Simulation summary

We ran DFT-PBEsol on gallium monosulfide (P63/mmc) (optimized from the NiAs prototype) (remark: doubtful) and found that its electronic DOS in a window of about ±0.2 eV centered on the Fermi energy is 0.295 states/eV per atom and its energy per atom referenced to the Pnnm structure is 190.1 meV atom⁻¹.
When In2GaNSb2 (P3m1) (-1.5% biaxial strain in the (11-20) plane) is calculated with OFR2, the electronic DOS in a window of about ±0.2 eV centered on the Fermi energy is 0.194 states/eV per atom.
When a BaGaSbF(100) slab (P4/nmm) (thickness t = 7.2 Å) is calculated with DFT (r2SCAN) (remark: doubtful), the electronic DOS in a window of about ±0.2 eV centered on the Fermi energy is 0.223 states/eV per atom.
When the hafnium zirconium nitride Hf2ZrN (Cmmm) is calculated with LAK, the electronic DOS in a window of about ±0.2 eV centered on the Fermi energy is 0.412 states/eV per atom and the avg. Fermi velocity v_F is 4.359 10⁵ m/s.
We ran LDA (VWN) on TiZnSn intermetallic (P63/mmc) (using the TiZnAl cell parameters) and found that its electronic DOS in a window of about ±0.2 eV centered on the Fermi energy is 1.041 states/eV per atom.
When the zirconium niobium titanium germanide Zr3NbTi2Ge4 (Amm2) is calculated with r2SCAN-L, the electronic DOS in a window of about ±0.2 eV centered on the Fermi energy is 0.813 states/eV per atom.
When MgPtPd2 intermetallic (P4/mmm) is calculated with vdW-DF-cx, the electronic DOS in a window of about ±0.2 eV centered on the Fermi energy is 0.970 states/eV per atom and the avg. Fermi velocity v_F is 3.710 10⁵ m/s.
We ran SOGGA on the titanium tungsten tantalum carbide TiW2TaC4 (C2/m) and found that its electronic DOS in a window of about ±0.2 eV centered on the Fermi energy is 0.272 states/eV per atom.
We ran DFT-PBEsol on Ti2CuAl3 intermetallic (P3m1) and found that its electronic DOS in a window of about ±0.2 eV centered on the Fermi energy is 0.691 states/eV per atom, its Voigt–Reuss–Hill shear modulus is 41.27 GPa, its E_VRH is 109.6 GPa, its elastic modulus C11 is 153.7 GPa, its elastic modulus C12 is 79.41 GPa and its elastic modulus C13 is 62.52 GPa.
When the (11-20) face of GaAl5 intermetallic (P-6m2) (thickness t = 8.5 Å) is calculated with DFT-PBEsol (remark: doubtful), the electronic DOS in a window of about ±0.2 eV centered on the Fermi energy is 0.363 states/eV per atom.
We ran vdW-DF2 on a Nb4SbSe8(001) slab (F-43m) (thickness t = 5.3 Å) and found that its electronic DOS in a window of about ±0.2 eV centered on the Fermi energy is 0.858 states/eV per atom.
When the copper aluminum germanide Cu6AlGe (P4/mmm) is calculated with r2SCAN+rVV10, the electronic DOS in a window of about ±0.2 eV centered on the Fermi energy is 0.279 states/eV per atom.
When L12 NbRu3 is calculated with hybrid DFT (HSE06), the electronic DOS in a window of about ±0.2 eV centered on the Fermi energy is 0.889 states/eV per atom and the avg. Fermi velocity v_F is 6.093 10⁵ m/s.
We ran DFT (r2SCAN) on CoSnBiSb (Pm) and found that its electronic DOS in a window of about ±0.2 eV centered on the Fermi energy is 0.444 states/eV per atom, its spin polarization around the Fermi energy is -20.56 % and its highest spin moment of any atom is 1.675 μB.
When Hf3ZrC4 (Pm-3m) is calculated with DFT (LDA), the electronic DOS in a window of about ±0.2 eV centered on the Fermi energy is 0.128 states/eV per atom.
When Mo2BGa (P63/mmc) is calculated with DFT (r2SCAN), the electronic DOS in a window of about ±0.2 eV centered on the Fermi energy is 0.466 states/eV per atom.
When the ruthenium silicide Ru8Si (I4/mmm) (+2.4% uniaxial strain parallel to [110]) is calculated with v2-sregTM, the electronic DOS in a window of about ±0.2 eV centered on the Fermi energy is 0.950 states/eV per atom.
We ran DFT (r2SCAN) on AgCo3Al4 intermetallic (P4/mmm) and found that its electronic DOS in a window of about ±0.2 eV centered on the Fermi energy is 0.449 states/eV per atom, its Voigt–Reuss–Hill shear modulus is 78.92 GPa, its E_VRH is 203.0 GPa, its elastic modulus C11 is 295.8 GPa, its elastic modulus C12 is 85.58 GPa and its elastic modulus C13 is 132.7 GPa.
We ran mBEEF on TiCo2Al2 intermetallic (R3m) and found that its electronic DOS in a window of about ±0.2 eV centered on the Fermi energy is 0.834 states/eV per atom, its spin polarization around the Fermi energy is -25.27 % and its highest spin moment of any atom is 1.339 μB.
When Ni2AgCu5 intermetallic (C2/m) (+2% biaxial strain parallel to (010)) is calculated with HISS, the electronic DOS in a window of about ±0.2 eV centered on the Fermi energy is 0.217 states/eV per atom, the spin polarization around the Fermi energy is -7.17 % and the highest spin moment of any atom is 0.963 μB.
When MnAl (Pm-3m) (+1% biaxial strain in the (111) plane) is calculated with r2SCAN+SOC, the electronic DOS in a window of about ±0.2 eV centered on the Fermi energy is 0.520 states/eV per atom, the highest spin moment of any atom is 3.394 μB and the magnitude of the largest atomic orbital magnetic moment is 0.011 μB. When unstrained MnAl (τ, P4/mmm) is measured, the ordered moment is 1.94 μB (for Mn).
We ran DFT-PBEsol on HfZrCN (Pmm2) and found that its electronic DOS in a window of about ±0.2 eV centered on the Fermi energy is 0.406 states/eV per atom, its Voigt–Reuss–Hill shear modulus is 150.2 GPa, its E_VRH is 376.2 GPa, its polycrystalline Poisson's ratio ν (Hill average) is 0.253, its polycrystalline longitudinal elastic wave velocity v_l is 6.668 km/s and its transverse wave speed c_T in a polycrystalline solid is 3.836 km/s.
When CoNi3Cu2Sn2 (Fmmm) (at 3 GPa) is calculated with AM05, the electronic DOS in a window of about ±0.2 eV centered on the Fermi energy is 0.441 states/eV per atom.
We ran r2SCAN-L on Ti6O (P-31m) (+1.2% uniaxial strain along [0001]) and found that its electronic DOS in a window of about ±0.2 eV centered on the Fermi energy is 0.764 states/eV per atom, its strain energy is 1.576 meV atom⁻¹ and its uniaxial stress (+ tensile, − compressive) is 2.796 GPa.
We ran DFT (r2SCAN) on Hf3SiO (Cmcm) (at 4.5 GPa) and found that its electronic DOS in a window of about ±0.2 eV centered on the Fermi energy is 0.261 states/eV per atom.
When the lanthanum lithium zinc silicide La2LiZnSi2 (P-6m2) (using the La2CuZnSi2 cell parameters) is calculated with DFT-PBEsol, the electronic DOS in a window of about ±0.2 eV centered on the Fermi energy is 0.750 states/eV per atom, the direction-averaged Drude plasma frequency is 2.675 eV, the in-plane Drude plasma frequency is 2.830 eV, the Drude plasma frequency for light polarized along c is 2.333 eV, the ρ_0λ averaged over transport directions is 21.62 10⁻¹⁶ Ω m² and the basal-plane ρλ is 19.59 10⁻¹⁶ Ω m².
When NaSnBi intermetallic (P63mc) is calculated with DFT (LDA), the electronic DOS in a window of about ±0.2 eV centered on the Fermi energy is 0.136 states/eV per atom.
We ran hybrid DFT (HSE06) on AuCu5In2 intermetallic (I4/mmm) and found that its electronic DOS in a window of about ±0.2 eV centered on the Fermi energy is 0.229 states/eV per atom.
When LaPd4Zn intermetallic (F-43m) is calculated with DFT-PBEsol, the electronic DOS in a window of about ±0.2 eV centered on the Fermi energy is 0.397 states/eV per atom, the Voigt–Reuss–Hill shear modulus is 28.86 GPa, the E_VRH is 80.85 GPa, the elastic modulus C11 is 179.7 GPa, the elastic modulus C12 is 113.3 GPa and the elastic modulus C44 is 26.30 GPa.
We ran BEEF-vdW on Ti3MoCo4 intermetallic (R-3m) and found that its electronic DOS in a window of about ±0.2 eV centered on the Fermi energy is 0.755 states/eV per atom, its spin polarization around the Fermi energy is 41.72 % and its highest spin moment of any atom is 1.330 μB.
When the (110) face of AgIn4 intermetallic (I4/m) (thickness t = 14.6 Å) is calculated with optB88-vdW (remark: doubtful: the k-mesh, or the interpolation on it, may be too coarse), the electronic DOS in a window of about ±0.2 eV centered on the Fermi energy is 0.455 states/eV per atom.
When the indium tin antimonide InSnSb (P3m1) (-0.75% uniaxial strain parallel to [0001]) is calculated with hybrid DFT (HSE06), the electronic DOS in a window of about ±0.2 eV centered on the Fermi energy is 0.311 states/eV per atom.